| formula | symmetry | system | method | remark | result |
|---|---|---|---|---|---|
| SrKAs | F-43m | - | MS2 | - | volume 36.0 Å³/atom |
| HgCu2GeTe2S2 | Fmm2 | (001) slab | r2SCAN meta-GGA | - | surface energy 0.33 J/m2 |
| In2PtK2O6 | C2/m | - | r²SCAN shifted to the HSE06 gap | - | onset of direct absorption at 1 per μm 4.20 eV; calculated onset above band gap 0.42 eV; onset of direct absorption at 10 per μm 4.42 eV; direct absorption at 589 nm 0.00 per μm; efficiency of an ideal solar cell 0.5 μm thick by direct absorption 0.0 % |
| GaIn7O12 | C2/c | - | r2SCAN meta-GGA | - | distance to the next valence band 0.00 eV |
| ZnPbSTe | I-4m2 | - | DFT (PBEsol) | - | volume 25.1 Å³/atom |
| AlCaRbTe3 | Cmcm | - | r²SCAN+rVV10 | - | volume 35.5 Å³/atom |
| Cd3SeTe2 | C2/c | - | vdW-DF2 | - | calculated band gap 0.00 eV |
| Cr4TiZr | F-43m | - | r2SCAN meta-GGA | - | volume 15.0 Å³/atom |
| Np2CuLi3S6 | C2/m | - | HSE06 hybrid DFT | - | calculated least direct gap 1.73 eV |
| CoAsO4 | I4_1md | n-type conduction | r²SCAN+U + SOC | - | Seebeck coefficient at 300 K (doping 1e+18 per cm³) -528 μV/K; Seebeck coefficient at 300 K (doping 1e+19 per cm³) -338 μV/K; Seebeck coefficient at 300 K (doping 1e+20 per cm³) -184 μV/K; Seebeck coefficient at 300 K (doping 1e+21 per cm³) -98 μV/K |
| TlNaSO4 | P31c | - | r2SCAN meta-GGA | - | electrons per atom (filled shells, Tl 6s) 1.9; band centre from the valence band top (filled shells, Tl 6s) -2.36 eV; electrons per atom (filled shells, Tl 6p) 0.5; band centre from the valence band top (filled shells, Tl 6p) -2.93 eV; electrons per atom (filled shells, S 3p) 1.2; band centre from the valence band top (filled shells, S 3p) -5.87 eV |
| Zn2AuY3 | P-3m1 | (11-20) slab, 5.0 Å thick film | r²SCAN+SOC | doubtful: it includes the strain energy of another functional's geometry | surface energy 1.14 J/m2 |
| Sc4NiPt2Zn | R-3m | - | r2SCAN meta-GGA | - | wavelength (dip in reflectance) 430 nm; reflectance (dip in reflectance) 27 % |
| AuScTe2 | Amm2 | - | r²SCAN+rVV10 | - | reflectance (450 nm) 45 %; reflectance (550 nm) 45 %; reflectance (633 nm) 44 %; reflectance (650 nm) 44 % |
| MoInSr2O5N | Cmc2_1 | - | HSE06 hybrid DFT | - | calculated least direct gap 3.16 eV; calculated band gap with spin-orbit coupling 3.16 eV |
| Ca2GeTe4 | P21/m | - | PET-OMat-S (machine-learned potential) | - | formation energy -0.83 eV/atom |